With GGA-PBE, we obtain for rhombohedral KBiO3 [R-3] a unit cell volume (hexagonal axes, 30 atoms) of 537.6 Å³.

With PBE0, we obtain for danburite (CaSi2B2O8) a volume of the conventional unit cell (Z = 4) of 548.1 Å³.

Calculations on L12 Ni3Pt [Pm-3m] with GGA-PBEsol yield a cell volume of 46.80 Å³ and a number of formula units Z of 1.

Calculations on NiAs-type LaI with r2SCAN+rVV10 yield a cell volume V of 131.2 Å³, a number of formula units Z of 2 and a volume per atom of 32.79 Å³.

Calculations on tetragonal Cu2MnGeS4 [I-42m] with PET-OMat-S (machine-learned potential) yield a unit cell volume (Z = 2) of 307.9 Å³ and a volume per atom of 19.25 Å³.

With GGA-PBE, we obtain for TiCl2 [Fm-3m] a conventional cell volume (Z = 4) of 245.1 Å³.

With mBEEF, we obtain for Sn3SeTe2 [I4/mmm] a cell volume V (12 atoms) of 363.4 Å³.

Calculations on cubic Co7Sn [Fm-3m] with GGA-PBEsol yield a unit cell volume of 366.2 Å³ and a number of atoms in the cell of 32.

With GGA-PBEsol, we obtain for cubic CaMgAgGa [F-43m] a unit cell volume (Z = 4) of 330.1 Å³ and a volume per atom of 20.63 Å³.

Calculations on Ca4MnO5 [R-3m] with r²SCAN yield a cell volume V (hexagonal axes, Z = 3) of 393.9 Å³ and a volume per atom of 13.13 Å³.

With GFN1-xTB (tight binding), we obtain for Al2PAs [P3m1] a unit-cell volume (4 atoms) of 85.79 Å³.

With rVV10, we obtain for monoclinic C7H6As2 [P21] a conventional cell volume (Z = 2) of 358.1 Å³.

Calculations on Ge2SiN4 [Pm] with GGA-PBEsol yield a volume of the conventional unit cell (14 atoms) of 163.9 Å³.

Calculations on trigonal Si2Te3 [P-31m] with r2SCAN+D4 yield a volume of the conventional unit cell (10 atoms) of 284.7 Å³ and a volume per atom of 28.47 Å³.

With GGA-PBEsol, we obtain for tetragonal Mg3ZnO4 [P4/mmm] a unit cell volume of 75.57 Å³ and a number of formula units Z of 1.

Calculations on hexagonal Hf3Co2Zn3 [P-62m] with r²SCAN yield a cell volume of 128.1 Å³ and a number of atoms in the cell of 8.